We ran r²SCAN on La2Pd4Pt3 (space group Fmmm) and found that its formation energy relative to the convex hull is 29 meV atom⁻¹, its atomisation energy per atom is 5.42 eV per atom, its total density of states (TDOS) at EF is 0.43 per eV per atom, its bare linear specific-heat coefficient γb is 9.18 mJ/(mol K²), its calculated density is 12.57 g/cm3 and its ΔHf (incl. SOC) is -0.814 eV per atom. We ran r²SCAN on Ta5As4 (space group I4/m) and found that its entropy of lattice vibrations at 50 K is 24.3 J/(mol K), its entropy of lattice vibrations at 100 K is 94.5 J/(mol K), its entropy of lattice vibrations at 200 K is 215.1 J/(mol K), its entropy of lattice vibrations at 298 K is 297.0 J/(mol K), its entropy of lattice vibrations at 600 K is 449.1 J/(mol K) and its entropy of lattice vibrations at 1000 K is 563.4 J/(mol K). We ran r²SCAN on MoAlSb (space group I4mm) and found that its formation energy relative to the convex hull is 87 meV atom⁻¹, its atomisation energy per atom is 4.07 eV per atom, its total density of states (TDOS) at EF is 0.09 per eV per atom, its bare linear specific-heat coefficient γb is 0.66 mJ/(mol K²), its calculated density is 7.95 g/cm3 and its ΔHf (incl. SOC) is -0.142 eV per atom. When Zr3Pt4Si4 (space group Immm) is calculated with r²SCAN, the formation energy relative to the convex hull is 40 meV atom⁻¹, the atomisation energy per atom is 6.41 eV per atom, the total density of states (TDOS) at EF is 0.19 per eV per atom, the bare linear specific-heat coefficient γb is 4.8 mJ/(mol K²), the calculated density is 10.84 g/cm3 and the ΔHf (incl. SOC) is -1.084 eV per atom. When HfW2O8 (hafnium tungstate) (space group C2/m) is calculated with a learned potential, harmonic, on a structure that the potential relaxed and DFT didn't, the MLIP ratio of the top to the bottom of the first phonon gap (1 if gapless) is 1.04, the EZP (ML potential) is 71.8 meV atom⁻¹ and the harmonic lattice entropy at 298 K from ML force field phonons is 241 J/(mol K). We ran r²SCAN on Ca3ScAl8 (space group P3m1) and found that its formation energy relative to the convex hull is 42 meV atom⁻¹, its atomisation energy per atom is 3.61 eV per atom, its total density of states (TDOS) at EF is 0.48 per eV per atom, its bare linear specific-heat coefficient γb is 13.6 mJ/(mol K²) and its calculated density is 2.59 g/cm3. When Zr2Ag3In3 (space group Pmmm) is calculated with r²SCAN, the formation energy relative to the convex hull is 70 meV atom⁻¹, the atomisation energy per atom is 3.60 eV per atom, the total density of states (TDOS) at EF is 0.58 per eV per atom, the bare linear specific-heat coefficient γb is 10.96 mJ/(mol K²) and the calculated density is 8.65 g/cm3. We ran r²SCAN on Mg6PtZn5 (space group P2/m) and found that its formation energy relative to the convex hull is 71 meV atom⁻¹, its atomisation energy per atom is 2.18 eV per atom, its total density of states (TDOS) at EF is 0.27 per eV per atom, its bare linear specific-heat coefficient γb is 7.7 mJ/(mol K²), its calculated density is 5.47 g/cm3 and its ΔHf (incl. SOC) is -0.231 eV per atom. When LaAgSn (space group P-6m2) is calculated with r²SCAN, the formation energy relative to the convex hull is 74 meV atom⁻¹, the atomisation energy per atom is 4.00 eV per atom, the total density of states (TDOS) at EF is 0.71 per eV per atom, the bare linear specific-heat coefficient γb is 5.01 mJ/(mol K²), the calculated density is 7.55 g/cm3 and the ΔHf (incl. SOC) is -0.650 eV per atom. When the (111) surface of CrIr3 (space group Pm-3m) (6.5 Å film) is calculated with PBEsol+DMFT, the γ is 12.120 mJ/(mol K²). We ran r2SCAN+rVV10 on ordered La3GeSe1.5S0.5 (space group C2/m) and found that its formation energy relative to the convex hull is 18 meV atom⁻¹, its atomisation energy per atom is 5.66 eV per atom, its total density of states (TDOS) at EF is 0.32 per eV per atom, its bare linear specific-heat coefficient γb is 4.56 mJ/(mol K²) and its calculated density is 6.02 g/cm3. We ran r²SCAN on Mg6InSn2 (space group Immm) and found that its formation energy relative to the convex hull is 131 meV atom⁻¹, its atomisation energy per atom is 2.22 eV per atom, its total density of states (TDOS) at EF is 0.43 per eV per atom, its bare linear specific-heat coefficient γb is 9.00 mJ/(mol K²), its calculated density is 4.01 g/cm3 and its ΔHf (incl. SOC) is -0.086 eV per atom.